DFT results

monoclinic WPdP₈ (space group C2)
functional: r2SCAN
magnetic moment per formula unit: 0.00 μB

Mn5Si3-type Ti₅Si₃
functional: BEEF-vdW
total magnetic moment: 0.00 μB per formula unit

hexagonal Hf₃MnAl₃Ge₂ (space group P6̄2m)
functional: r2SCAN
net magnetic moment: 0.00 μB per formula unit

tetragonal Pb₂ZnReO₆ (space group I4/m)
functional: OFR2
remark: another spin order may be lower
magnetic moment: 0.96 μB per formula unit

NdSeF (space group P4/nmm)
functional: PBEsol
remark: other calculations of this phase find no net moment
magnetic moment: 3.0 μB/formula unit

TlMgScS3 (space group P2/m)
functional: r²SCAN+rVV10
magnetic moment: 0.00 μB per formula unit

NaCl-type TmS
functional: PBEsol
remark: other calculations of this phase find no net moment
net magnetisation per formula unit: 1.18 μB

trigonal WBSe₃ (space group P3̄m1)
functional: rev-vdW-DF2
magnetic moment per formula unit: 0.00 μB

hexagonal Sc₂VReC₄ (space group P6̄m2)
functional: r2SCAN
net moment per formula unit: 0.00 μB

orthorhombic KVO₂(OH)₂ (space group Fdd2)
functional: r2SCAN
magnetic moment per formula unit: 0.00 μB

trigonal Ir₃TeBr₇ (space group P3m1)
functional: r²SCAN+rVV10
magnetic moment per formula unit: 0.00 μB

monoclinic Mn₂Cu₂ZnAl (space group C2/m)
functional: r2SCAN
total spin moment: 0.00 μB/formula unit

monoclinic Ag₂HgGeTe₃S (space group Cm)
functional: r²SCAN+rVV10
total spin moment per formula unit: 0.00 μB

Nb2FeB2 (space group P4/mbm)
functional: r2SCAN
remark: other calculations of this phase find no net moment
net moment per formula unit: 2.12 μB

KFeF4 (space group P21/c)
functional: r²SCAN+rVV10
total spin moment: 0.00 μB/formula unit

orthorhombic Gd₂MnFeC₄ (space group Pmm2)
functional: r2SCAN
remark: the magnetic order is undecided
total magnetic moment: 10.2 μB/formula unit